{"formula": "Ca6S5", "sg": "C2/m", "xc": "r²SCAN+rVV10", "S_vib(50 K) [J/(mol K)]": 16, "S_vib(100 K) [J/(mol K)]": 82, "S_vib(200 K) [J/(mol K)]": 218, "S_vib(298 K) [J/(mol K)]": 315, "S_vib(600 K) [J/(mol K)]": 498, "S_vib(1000 K) [J/(mol K)]": 637}
{"formula": "Sn3Zn2Ca2", "sg": "Cmcm", "xc": "DFT-r2SCAN", "energy above the convex hull [meV per atom]": 81, "cohesive energy of the solid [eV atom⁻¹]": 2.84, "Fermi-level density of states [per eV per atom]": 0.26, "bare linear specific-heat coefficient γb [mJ/(mol K²)]": 4.34, "D_calc [g/cm^3]": 5.41, "spin-orbit-corrected formation energy per atom [eV atom⁻¹]": -0.426}
{"formula": "LiMgPdSn-type SnCoFeTi(110) slab", "case": "4.2 Å slab", "xc": "PBEsol+DMFT", "electronic heat capacity coefficient [mJ/(mol K²)]": 22.520}
{"formula": "Zr6ZnSn2", "sg": "P-62m", "xc": "DFT-r2SCAN", "energy above the convex hull [meV per atom]": 17, "cohesive energy of the solid [eV atom⁻¹]": 5.12, "Fermi-level density of states [per eV per atom]": 0.93, "bare linear specific-heat coefficient γb [mJ/(mol K²)]": 19.80, "D_calc [g/cm^3]": 7.07, "spin-orbit-corrected formation energy per atom [eV atom⁻¹]": -0.438}